Calculated properties

[r2SCAN] NbRhCu₄ (space group #216): stiffness coefficient c11 = 340 GPa, stiffness coefficient c12 = 139 GPa, stiffness coefficient c44 = 76.5 GPa